| Crystal | Symmetry | Theory | γ [mJ/(mol K²)] |
|---|---|---|---|
| RhCu | Pm-3m, no. 221 | PBEsol+DMFT | 15.450 |